{"formula": "ordered Si₀.₃Ge₀.₇", "sg": "R3m", "xc": "PBEsol", "lowest Γ-point phonon frequency excluding acoustic modes (imaginary reported as negative) [cm⁻¹]": 47.69}
{"formula": "Cs₂GeCl₄Br₂", "sg": "I4/mmm", "xc": "r²SCAN", "lowest Γ-point phonon frequency excluding acoustic modes (imaginary reported as negative) [cm⁻¹]": 43.61}
{"formula": "SnGa₂Sr₃Si", "sg": "Imm2", "case": "shear strain of +1.5% between the [001] and [100] directions", "xc": "PET-OMAD-S (machine-learned potential)", "lowest Γ-point phonon frequency excluding acoustic modes (imaginary reported as negative) [cm⁻¹]": 46.58}
{"formula": "BaSO₄", "sg": "Cmcm", "xc": "PET-MAD-S 1.6 (machine-learned potential)", "lowest Γ-point phonon frequency excluding acoustic modes (imaginary reported as negative) [cm⁻¹]": 29.27}
{"formula": "PdSi₂", "sg": "Fm3̄m", "case": "constrained to the NiSi₂ lattice", "xc": "LDA", "lowest Γ-point phonon frequency excluding acoustic modes (imaginary reported as negative) [cm⁻¹]": 369.5}
{"formula": "D03 AlCu₃", "case": "-1.5% [111] uniaxial strain", "xc": "r²SCAN", "lowest Γ-point phonon frequency excluding acoustic modes (imaginary reported as negative) [cm⁻¹]": 163.9}
{"formula": "MgZn7S6Se2", "sg": "P3m1", "xc": "PBEsol", "lowest Γ-point phonon frequency excluding acoustic modes (imaginary reported as negative) [cm⁻¹]": 27.66, "mean high-frequency relative permittivity": 6.105, "isotropic average of the lattice thermal conductivity tensor at 300 K [W m-1 K-1]": 11.82, "κ_L (⊥ c, 300 K) [W m-1 K-1]": 13.73, "mean κ_lat of the monoisotopic crystal at T = 300 K [W m-1 K-1]": 12.33, "directionally averaged long-wavelength refractive index": 2.471}
{"formula": "Cd2HgS2Se", "sg": "Cmc21", "xc": "SevenNet-l3i5 (machine-learned potential)", "lowest Γ-point phonon frequency excluding acoustic modes (imaginary reported as negative) [cm⁻¹]": 28.24}
{"formula": "1T-TiSe2", "sg": "P-3m1", "case": "+3.6% uniaxial strain along [11-20]", "xc": "rVV10", "lowest Γ-point phonon frequency excluding acoustic modes (imaginary reported as negative) [cm⁻¹]": 106.2}
{"formula": "NiHfSi₃", "sg": "Cmmm", "xc": "PBEsol", "lowest Γ-point phonon frequency excluding acoustic modes (imaginary reported as negative) [cm⁻¹]": 62.61}
{"formula": "CrV₃Zr₄Ge₄", "sg": "C2/m", "xc": "r²SCAN", "lowest Γ-point phonon frequency excluding acoustic modes (imaginary reported as negative) [cm⁻¹]": 55.59}
{"formula": "RbK5P2", "sg": "P3m1", "case": "-1.5% biaxial strain in the (0001) plane", "xc": "r²SCAN", "lowest Γ-point phonon frequency excluding acoustic modes (imaginary reported as negative) [cm⁻¹]": 53.25}
{"formula": "CuIr₂Mo", "sg": "P4/mmm", "xc": "HSE06", "lowest Γ-point phonon frequency excluding acoustic modes (imaginary reported as negative) [cm⁻¹]": 105.4}
{"formula": "Y2AgF8", "sg": "C2/m", "xc": "PBEsol", "lowest Γ-point phonon frequency excluding acoustic modes (imaginary reported as negative) [cm⁻¹]": 65.49}
{"formula": "Ag₈Pd", "sg": "I4/mmm", "xc": "EAM (force field)", "lowest Γ-point phonon frequency excluding acoustic modes (imaginary reported as negative) [cm⁻¹]": 90.21}
{"formula": "Zn2Cd2OTe3", "sg": "C2", "xc": "PBEsol", "lowest Γ-point phonon frequency excluding acoustic modes (imaginary reported as negative) [cm⁻¹]": 43.20}
{"formula": "GaY", "sg": "Cmcm", "xc": "PBEsol", "lowest Γ-point phonon frequency excluding acoustic modes (imaginary reported as negative) [cm⁻¹]": 97.61}
{"formula": "InCu₄Sc", "sg": "F4̄3m", "case": "+0.8% [001] uniaxial strain", "xc": "PBEsol", "lowest Γ-point phonon frequency excluding acoustic modes (imaginary reported as negative) [cm⁻¹]": 103.6}
{"formula": "La2AgSi", "sg": "Fm-3m", "xc": "optB88-vdW", "lowest Γ-point phonon frequency excluding acoustic modes (imaginary reported as negative) [cm⁻¹]": 79.49}
{"formula": "Si6GeC5", "sg": "P31m", "case": "+4.5% shear strain between [1-100] and [0001]", "xc": "r²SCAN", "lowest Γ-point phonon frequency excluding acoustic modes (imaginary reported as negative) [cm⁻¹]": 191.3}
{"formula": "Au2ZnSiS4", "sg": "Pmn21", "case": "-1.2% biaxial strain in the (001) plane", "xc": "PET-OMAD-S+D3(BJ) (machine-learned potential)", "lowest Γ-point phonon frequency excluding acoustic modes (imaginary reported as negative) [cm⁻¹]": 21.15}
{"formula": "LiScSn2O6", "sg": "R3", "case": "-2.4% uniaxial strain along [0001]", "xc": "PBEsol", "lowest Γ-point phonon frequency excluding acoustic modes (imaginary reported as negative) [cm⁻¹]": 174.8}
{"formula": "CuMg₃S₃Se", "sg": "Cm", "case": "constrained to the Mg₃CdS₃Se lattice", "xc": "PBEsol", "lowest Γ-point phonon frequency excluding acoustic modes (imaginary reported as negative) [cm⁻¹]": 69.88}
{"formula": "Ca₃Se₂Te", "sg": "P3̄m1", "xc": "HSE06", "lowest Γ-point phonon frequency excluding acoustic modes (imaginary reported as negative) [cm⁻¹]": 81.18}
{"formula": "CaIrO3-type MgSiO₃", "xc": "r²SCAN", "lowest Γ-point phonon frequency excluding acoustic modes (imaginary reported as negative) [cm⁻¹]": 206.8}
{"formula": "MnAu2Ga", "sg": "Fm-3m", "case": "-1.2% uniaxial strain along [110]", "xc": "r²SCAN", "lowest Γ-point phonon frequency excluding acoustic modes (imaginary reported as negative) [cm⁻¹]": 71.86}
{"formula": "NiCd₆", "sg": "R3̄", "xc": "HSE06", "lowest Γ-point phonon frequency excluding acoustic modes (imaginary reported as negative) [cm⁻¹]": 62.82}
{"formula": "AlRuMg", "sg": "Pmmm", "xc": "PBEsol", "lowest Γ-point phonon frequency excluding acoustic modes (imaginary reported as negative) [cm⁻¹]": 158.1}
{"formula": "Zn₄AuZr", "sg": "P6/mmm", "xc": "PET-OMAD-S (machine-learned potential)", "lowest Γ-point phonon frequency excluding acoustic modes (imaginary reported as negative) [cm⁻¹]": 68.50}
{"formula": "La₄Ba₃S₉", "sg": "R3", "xc": "r²SCAN", "lowest Γ-point phonon frequency excluding acoustic modes (imaginary reported as negative) [cm⁻¹]": 56.31, "mean high-frequency relative permittivity": 4.830, "directionally averaged long-wavelength refractive index": 2.198, "birefringence (n_e − n_o)": 0.060}
{"formula": "ordered MgTe₀.₂₅Se₀.₇₅", "sg": "Pm3̄m", "case": "under biaxial strain of -2% in the (111) plane", "xc": "PET-OMat-S (machine-learned potential)", "lowest Γ-point phonon frequency excluding acoustic modes (imaginary reported as negative) [cm⁻¹]": 50.25}
{"formula": "ordered Sc₀.₅Al₀.₅N", "sg": "R3m", "case": "under 3 GPa pressure", "xc": "PBEsol", "lowest Γ-point phonon frequency excluding acoustic modes (imaginary reported as negative) [cm⁻¹]": 158.2, "isotropic average of the lattice thermal conductivity tensor at 300 K [W m-1 K-1]": 80.61, "κ_L (⊥ c, 300 K) [W m-1 K-1]": 95.44, "lattice thermal conductivity parallel to c (300 K) [W m-1 K-1]": 50.96, "mean κ_lat of the monoisotopic crystal at T = 300 K [W m-1 K-1]": 80.67}